First-principles data

barium strontium platinum germanide (BaSrPtGe) in R3m, rhombohedral | r2SCAN+rVV10 | bulk interlayer spacing: 8.41 Å | minimum interlayer atom–atom distance: 5.03 Å